DFT results

compound; symmetry; system; functional; remark; result
CsBa2Ta3O10; P4/mmm; Ta vacancy, site 1d at 0.5 0.5 0.5; r2SCAN with HSE06 band edges; -; "no-phonon line energy for electron trapping by the defect in charge state -4 1.78 eV; Franck–Condon shift for electron capture at charge -4 1.28 eV; mean phonon energy ħω for electron capture at q = -4 54 meV; Huang–Rhys factor S (lower bound, electron capture, q = -4) 23.8; classical ΔEb for nonradiative electron capture at charge -4 0.05 eV"
wurtzite-derived Mg₂SbN₃; Cmc2₁; Nᵢ center; r2SCAN with HSE06 band edges; further charges may be stable; "no-phonon line energy for electron trapping by the defect in charge state +2 1.97 eV; Franck–Condon shift for electron capture at charge +2 1.92 eV"
zircon-type ScVO4; I41/amd; Cl on O's site; r2SCAN with HSE06 band edges; further charges may be stable; "zero-phonon line energy E_ZPL for capture of a hole by the defect with charge 0 3.13 eV; Franck–Condon shift for hole capture at charge 0 1.01 eV; average phonon energy for hole capture in charge state 0 81 meV; S (Huang–Rhys, lower bound) for h⁺ capture at q = 0 12.5; classical nonradiative hole-trapping barrier (defect charge 0 before capture) 1.11 eV; free-to-bound emission peak (radiative hole capture, initial q = 0) 2.12 eV"
In2MoO6; P42/mnm; interstitial O; r2SCAN with HSE06 band edges; further charges may be stable; "zero-phonon line energy E_ZPL for capture of a hole by the defect with charge -2 1.63 eV; classical nonradiative hole-trapping barrier (defect charge -2 before capture) 0.09 eV"
Sr₂BN₂F; Pnma; V_Sr center, multiplicity 4, Wyckoff letter c, fractional position 0.18, 0.25, 0.52; r2SCAN with HSE06 band edges; further charges may be stable; "no-phonon line energy for electron trapping by the defect in charge state -1 2.48 eV; Franck–Condon shift for electron capture at charge -1 0.70 eV; mean phonon energy ħω for electron capture at q = -1 51 meV; Huang–Rhys factor S (lower bound, electron capture, q = -1) 13.8; classical ΔEb for nonradiative electron capture at charge -1 1.13 eV; Eem (radiative e⁻ capture, initial charge -1) 1.78 eV"
inverse spinel Zn₂SnO₄; P4₁22; Oᵢ center; HSE06 hybrid DFT; -; "no-phonon line energy for electron trapping by the defect in charge state +1 2.39 eV; Franck–Condon shift for electron capture at charge +1 1.48 eV; mean phonon energy ħω for electron capture at q = +1 90 meV; Huang–Rhys factor S (lower bound, electron capture, q = +1) 16.4; classical ΔEb for nonradiative electron capture at charge +1 0.14 eV; Eem (radiative e⁻ capture, initial charge +1) 0.91 eV"
HfTiO₄; P1̄; V_O center, Wyckoff 2i, at 0.29 0.04 0.38 in direct coordinates; r2SCAN with HSE06 band edges; further charges may be stable; "zero-phonon line energy E_ZPL for capture of a hole by the defect with charge +1 3.43 eV; Franck–Condon shift for hole capture at charge +1 1.03 eV; average phonon energy for hole capture in charge state +1 60 meV; S (Huang–Rhys, lower bound) for h⁺ capture at q = +1 17.3; classical nonradiative hole-trapping barrier (defect charge +1 before capture) 1.39 eV; free-to-bound emission peak (radiative hole capture, initial q = +1) 2.40 eV"
La4SiO8; Pnma; As on Si's site; r2SCAN with HSE06 band edges; -; "zero-phonon line energy E_ZPL for capture of a hole by the defect with charge -3 3.83 eV; Franck–Condon shift for hole capture at charge -3 0.96 eV; average phonon energy for hole capture in charge state -3 56 meV; classical nonradiative hole-trapping barrier (defect charge -3 before capture) 2.16 eV; free-to-bound emission peak (radiative hole capture, initial q = -3) 2.88 eV; emission bandwidth at room temperature for hole capture by a center of charge -3 0.61 eV"
AgGaSiSe₄; I4̄; Ag_Ga center; r2SCAN+rVV10 with HSE06 band edges; further charges may be stable; "no-phonon line energy for electron trapping by the defect in charge state -1 1.38 eV; Franck–Condon shift for electron capture at charge -1 0.11 eV; Eem (radiative e⁻ capture, initial charge -1) 1.27 eV; 300 K emission peak width (FWHM) for capture of a CBM electron by the -1 charge state 0.17 eV"
Y₄Al₂O₉; P2₁/c; Mg_Al center, reduced coordinates (0.09, 0.68, 0.38), position 4e; r2SCAN with HSE06 band edges; -; "no-phonon line energy for electron trapping by the defect in charge state 0 4.58 eV; Franck–Condon shift for electron capture at charge 0 1.47 eV; mean phonon energy ħω for electron capture at q = 0 60 meV; Huang–Rhys factor S (lower bound, electron capture, q = 0) 24.6; classical ΔEb for nonradiative electron capture at charge 0 1.65 eV; Eem (radiative e⁻ capture, initial charge 0) 3.11 eV"
huntite-type HoAl₃(BO₃)₄; -; Be_B center, reduced coordinates (0.44, 0, 0.5), position 9e; r2SCAN with HSE06 band edges; further charges may be stable; "no-phonon line energy for electron trapping by the defect in charge state 0 5.76 eV; Franck–Condon shift for electron capture at charge 0 1.38 eV; mean phonon energy ħω for electron capture at q = 0 89 meV; Huang–Rhys factor S (lower bound, electron capture, q = 0) 15.5; classical ΔEb for nonradiative electron capture at charge 0 3.45 eV; Eem (radiative e⁻ capture, initial charge 0) 4.37 eV"
C; Fd3̄m; Mgᵢ center; r2SCAN with HSE06 band edges; further charges may be stable; "no-phonon line energy for electron trapping by the defect in charge state +2 3.04 eV; Franck–Condon shift for electron capture at charge +2 1.22 eV; mean phonon energy ħω for electron capture at q = +2 48 meV; Huang–Rhys factor S (lower bound, electron capture, q = +2) 25.3; classical ΔEb for nonradiative electron capture at charge +2 0.67 eV; Eem (radiative e⁻ capture, initial charge +2) 1.82 eV"
LiTa₃O₈; C2/c; Ce_Li center; r2SCAN with HSE06 band edges; further charges may be stable; "zero-phonon line energy E_ZPL for capture of a hole by the defect with charge +2 2.90 eV; average phonon energy for hole capture in charge state +2 75 meV"
chalcopyrite BeSiN2; I-42d; V on Be's site; r2SCAN with HSE06 band edges; -; "no-phonon line energy for electron trapping by the defect in charge state +2 3.10 eV; Franck–Condon shift for electron capture at charge +2 0.71 eV; mean phonon energy ħω for electron capture at q = +2 101 meV; Huang–Rhys factor S (lower bound, electron capture, q = +2) 7.1; classical ΔEb for nonradiative electron capture at charge +2 2.01 eV; Eem (radiative e⁻ capture, initial charge +2) 2.39 eV"
BaMgBiF; P4/nmm; Bi_F center; r2SCAN+rVV10 with HSE06 band edges; -; "no-phonon line energy for electron trapping by the defect in charge state +1 0.92 eV; Franck–Condon shift for electron capture at charge +1 0.48 eV; mean phonon energy ħω for electron capture at q = +1 11 meV; classical ΔEb for nonradiative electron capture at charge +1 0.10 eV; Eem (radiative e⁻ capture, initial charge +1) 0.44 eV; 300 K emission peak width (FWHM) for capture of a CBM electron by the +1 charge state 0.37 eV"
SrBi6O4(PO4)4; P-1; Cl on O's site, site 2i at 0.32 0.91 0.9; r2SCAN with HSE06 band edges; -; "zero-phonon line energy E_ZPL for capture of a hole by the defect with charge 0 3.79 eV; Franck–Condon shift for hole capture at charge 0 1.06 eV; average phonon energy for hole capture in charge state 0 50 meV; classical nonradiative hole-trapping barrier (defect charge 0 before capture) 1.75 eV; free-to-bound emission peak (radiative hole capture, initial q = 0) 2.73 eV; emission bandwidth at room temperature for hole capture by a center of charge 0 0.63 eV"